Calculated properties

At the r2SCAN with spin–orbit coupling level, TaS5 [No. 11] (remark: The undoped crystal's own electrons and holes change the coefficient by 10 μV/K or more up to 10²¹ per cm³ at 300 K, up to 10²¹ at 600 K and up to 10²¹ at 900 K, and the second set's often at heavier doping and lower temperature too. Those values, of which some even have their sign reversed, hang on the overlap, and on giving electrons and holes the same relaxation time. r2SCAN can close a real gap. HSE06 gives these bands no gap) shows a undoped Seebeck coefficient (third, 300 K) of 0 μV/K and a undoped Seebeck coefficient (third, 900 K) of -20 μV/K.

According to r2SCAN with spin–orbit coupling, ordered Mg0.5Cd0.5O [No. 8] has a undoped Seebeck coefficient (900 K) of -668 μV/K.